Calculations on Na2ZnGe2Se6 [I4/mcm, tetragonal] with r²SCAN+rVV10 shifted to the HSE06 gap yield a calculated absorption onset energy minus bandgap of 0.63 eV, an absorption threshold for vertical transitions at α = 10 μm⁻¹ of 3.09 eV, a direct contribution to the absorption coefficient at 589 nm of 0.00 per μm and a limiting efficiency of a 0.5-micrometre-thick solar cell based on the direct absorption spectrum of 6.0 %.
With r²SCAN+U+rVV10 shifted to the HSE06 gap, we obtain for Na2LiVBr6 [R3, rhombohedral] a calculated absorption onset energy minus bandgap of 0.00 eV, an absorption threshold for vertical transitions at α = 10 μm⁻¹ of 4.30 eV, a direct contribution to the absorption coefficient at 589 nm of 0.00 per μm and a limiting efficiency of a 0.5-micrometre-thick solar cell based on the direct absorption spectrum of 10.1 %.
Calculations on TeSe3O [P1, triclinic] with r²SCAN+rVV10 shifted to the HSE06 gap yield a calculated absorption onset energy minus bandgap of 0.08 eV, an absorption threshold for vertical transitions at α = 10 μm⁻¹ of 2.37 eV, a direct contribution to the absorption coefficient at 589 nm of 0.98 per μm and a limiting efficiency of a 0.5-micrometre-thick solar cell based on the direct absorption spectrum of 19.4 %.
With r²SCAN+rVV10 shifted to the HSE06 gap, we obtain for TlSeS2 [P1, triclinic] a calculated absorption onset energy minus bandgap of 0.63 eV, an absorption threshold for vertical transitions at α = 10 μm⁻¹ of 2.08 eV, a direct contribution to the absorption coefficient at 589 nm of 11 per μm and a limiting efficiency of a 0.5-micrometre-thick solar cell based on the direct absorption spectrum of 15.6 %.
Calculations on K2Ba3Cu2Sb2S10 [C2/m, monoclinic] with r²SCAN+rVV10 shifted to the HSE06 gap yield a calculated absorption onset energy minus bandgap of 0.09 eV, an absorption threshold for vertical transitions at α = 10 μm⁻¹ of 2.75 eV, a direct contribution to the absorption coefficient at 589 nm of 0.00 per μm and a limiting efficiency of a 0.5-micrometre-thick solar cell based on the direct absorption spectrum of 14.9 %.
Calculations on Mn3CrSn2(PO4)6 [P1, triclinic] with r²SCAN+U shifted to the HSE06 gap yield a calculated absorption onset energy minus bandgap of 0.01 eV, an absorption threshold for vertical transitions at α = 10 μm⁻¹ of 1.69 eV and a limiting efficiency of a 0.5-micrometre-thick solar cell based on the direct absorption spectrum of 20.7 %.
Calculations on CaMo3O(PO4)3 [P21/m, monoclinic] with r²SCAN+U shifted to the HSE06 gap yield a calculated absorption onset energy minus bandgap of 1.62 eV, an absorption threshold for vertical transitions at α = 10 μm⁻¹ of 6.03 eV, a direct contribution to the absorption coefficient at 589 nm of 0.00 per μm and a limiting efficiency of a 0.5-micrometre-thick solar cell based on the direct absorption spectrum of 1.2 %.
With r²SCAN+rVV10 shifted to the HSE06 gap, we obtain for SrBiAlS4 [P21/m, monoclinic] a calculated absorption onset energy minus bandgap of 0.13 eV, an absorption threshold for vertical transitions at α = 10 μm⁻¹ of 3.04 eV, a direct contribution to the absorption coefficient at 589 nm of 0.00 per μm and a limiting efficiency of a 0.5-micrometre-thick solar cell based on the direct absorption spectrum of 7.5 %.
With r²SCAN shifted to the HSE06 gap, we obtain for Na2Nb2SeS3 [P3m1, trigonal] a calculated absorption onset energy minus bandgap of 0.55 eV, an absorption threshold for vertical transitions at α = 10 μm⁻¹ of 1.76 eV, a direct contribution to the absorption coefficient at 589 nm of 32 per μm and a limiting efficiency of a 0.5-micrometre-thick solar cell based on the direct absorption spectrum of 17.5 %.
Calculations on Rb2SnP2 [Ibam, orthorhombic] with r²SCAN+rVV10 shifted to the HSE06 gap yield a calculated absorption onset energy minus bandgap of 0.35 eV, an absorption threshold for vertical transitions at α = 10 μm⁻¹ of 2.71 eV, a direct contribution to the absorption coefficient at 589 nm of 0.00 per μm and a limiting efficiency of a 0.5-micrometre-thick solar cell based on the direct absorption spectrum of 11.6 %.
Calculations on Eu2SF2 [P-3m1, trigonal] with r²SCAN shifted to the HSE06 gap yield a calculated absorption onset energy minus bandgap of 0.12 eV, an absorption threshold for vertical transitions at α = 10 μm⁻¹ of 2.41 eV, a direct contribution to the absorption coefficient at 589 nm of 0.00 per μm and a limiting efficiency of a 0.5-micrometre-thick solar cell based on the direct absorption spectrum of 15.3 %.
With r²SCAN+U+rVV10 shifted to the HSE06 gap, we obtain for K2VI5 [C2] a calculated absorption onset energy minus bandgap of 0.07 eV, an absorption threshold for vertical transitions at α = 10 μm⁻¹ of 2.69 eV, a direct contribution to the absorption coefficient at 589 nm of 0.00 per μm and a limiting efficiency of a 0.5-micrometre-thick solar cell based on the direct absorption spectrum of 15.0 %.
With r²SCAN shifted to the HSE06 gap, we obtain for CsPuSbO6 [Imma, orthorhombic] a calculated absorption onset energy minus bandgap of 0.33 eV, an absorption threshold for vertical transitions at α = 10 μm⁻¹ of 3.32 eV, a direct contribution to the absorption coefficient at 589 nm of 0.00 per μm and a limiting efficiency of a 0.5-micrometre-thick solar cell based on the direct absorption spectrum of 5.1 %.
Calculations on KLiU2S5 [I4/mcm, tetragonal] with r²SCAN shifted to the HSE06 gap yield a calculated absorption onset energy minus bandgap of 0.11 eV, a direct contribution to the absorption coefficient at 589 nm of 5.9 per μm and a limiting efficiency of a 0.5-micrometre-thick solar cell based on the direct absorption spectrum of 22.4 %.
With r²SCAN+rVV10 shifted to the HSE06 gap, we obtain for Tl4SmY3S8 [R-3m, rhombohedral] (remark: 4f levels left out) a calculated absorption onset energy minus bandgap of 1.22 eV, an absorption threshold for vertical transitions at α = 10 μm⁻¹ of 3.75 eV, a direct contribution to the absorption coefficient at 589 nm of 0.00 per μm and a limiting efficiency of a 0.5-micrometre-thick solar cell based on the direct absorption spectrum of 1.8 %.
With r²SCAN shifted to the HSE06 gap, we obtain for silver(II) pyrosulfate [P-1, triclinic] a calculated absorption onset energy minus bandgap of 0.01 eV, an absorption threshold for vertical transitions at α = 10 μm⁻¹ of 2.02 eV and a limiting efficiency of a 0.5-micrometre-thick solar cell based on the direct absorption spectrum of 22.8 %.